Simulation summary

[r²SCAN] scandium pyrosilicate (Sc₂Si₂O₇) (P2₁/c, #14), (010)-oriented surface: surface ionisation potential from a semi-local functional = 8.04 eV, semilocal electron affinity χ = E_vac − EC = 2.82 eV
[r²SCAN+rVV10] LiTiIO₆ (0001) surface (R-3, #148): surface ionisation potential from a semi-local functional = 9.12 eV, semilocal electron affinity χ = E_vac − EC = 6.32 eV